First-principles data

According to r2SCAN+rVV10 with the gap of HSE06, with independent particles, Ag2HgS4Si (I-42m) has a film's extinction coefficient k at 248 nm of 1.07 and a film's refractive index n at 248 nm of 2.80. At the r2SCAN with the gap of HSE06, with independent particles level, Bi4Mn3O12Sc (C2) shows a film's extinction coefficient k at 248 nm of 0.29 and a film's refractive index n at 248 nm of 2.81.